SrTiIr (P4/nmm) by r2SCAN => average imaginary part of the interband relative permittivity (800–2500 nm) 18
Zr2C (R-3m) by r2SCAN => average imaginary part of the interband relative permittivity (800–2500 nm) 27
ScIr2Ga (No. 123) by r2SCAN => average imaginary part of the interband relative permittivity (800–2500 nm) 42
NiRu3Ga4 (Pmmm) by r2SCAN => average imaginary part of the interband relative permittivity (800–2500 nm) 23
ZrCu2As2 (P-3m1) by r2SCAN => average imaginary part of the interband relative permittivity (800–2500 nm) 23
MoNi2Rh (Pmm2) by r2SCAN => average imaginary part of the interband relative permittivity (800–2500 nm) 60
Y2Sc2CBi2 (No. 139) by r2SCAN => average imaginary part of the interband relative permittivity (800–2500 nm) 18
Y3Rh2B2N3 (No. 139) by r2SCAN => average imaginary part of the interband relative permittivity (800–2500 nm) 16
Mn2GaGe (No. 107) by r2SCAN => average imaginary part of the interband relative permittivity (800–2500 nm) 32
AgAu7In2Sb2 (No. 12) by r2SCAN => average imaginary part of the interband relative permittivity (800–2500 nm) 63
Ca3TaNb2N6 (No. 12) by r2SCAN => average imaginary part of the interband relative permittivity (800–2500 nm) 2.7
LaYNi2 (Amm2) by r2SCAN => average imaginary part of the interband relative permittivity (800–2500 nm) 32